| crystal | space group | functional | elastic-constant Debye temperature TD [K] |
|---|---|---|---|
| tetragonal AlRhRuTa | P4mm | DFT-PBEsol | 388.3 |